1. RbNi3Al8O17 [R3m]: PBE+U unit-cell volume (hexagonal axes, Z = 3) 982.2 Å³
2. Y$_3$TiO [Pm$\bar{3}$m]: LAK unit cell volume 117.0 Å³, number of formula units Z 1
3. ZrRhAs [F$\bar{4}$3m]: r²SCAN unit cell volume 223.9 Å³, number of atoms in the cell 12
4. NaNd$_4$N$_2$I$_7$ [Pna2$_1$]: r2SCAN+rVV10 cell volume (Z = 4) 1822 Å³, volume per atom 32.54 Å³
5. MgZn$_4$Se$_5$ [R3m]: r²SCAN cell volume (hexagonal axes) 702.3 Å³, number of formula units Z 3
6. VMoP$_2$ [P6$_3$/mmc]: DFT-LDA volume of the unit cell 106.7 Å³, number of atoms in the cell 8
7. Y$_2$MgF$_8$ [C2/m]: r²SCAN volume of the unit cell 284.0 Å³, number of formula units Z 2
8. ErMnNi4 [F-43m]: PET-OMat-S (machine-learned potential) unit cell volume (24 atoms) 324.3 Å³
9. La$_2$IrTa$_3$O$_{12}$ [P$\bar{3}$1m]: r2SCANh cell volume (Z = 2) 501.1 Å³
10. CdSn5Te6 [R3m]: r2SCAN+rVV10 unit cell volume (hexagonal axes, 36 atoms) 1180 Å³
11. Al2VO4(PO4) [C2]: r2SCAN+U unit cell volume 388.3 Å³, number of atoms in the cell 24
12. Ti$_4$CrN$_3$ [P6$_3$/mmc]: GGA-PBEsol cell volume (Z = 2) 172.2 Å³
13. Hf$_2$V$_2$Si$_3$Ge [Pm]: r²SCAN unit cell volume 123.0 Å³, number of formula units Z 1, volume per atom 15.38 Å³
14. Sc$_8$Ta [I4/mmm]: GGA-PBEsol unit cell volume (18 atoms) 405.4 Å³
15. NbTi$_5$C$_3$N$_3$ [P4mm]: GGA-PBEsol unit cell volume 117.8 Å³, number of atoms in the cell 12
16. ZnPbSSe [P$\bar{6}$m2]: DFT-LDA volume of the conventional unit cell 169.5 Å³, number of atoms in the cell 8